1. zinc-blende InAs (F-43m): Meep, on r2SCAN with the gap of HSE06 polarization contrast ratio of the wire grid at a wavelength of 365 nm 22.9 dB, TM transmittance of the wire grid at 365 nm 68 %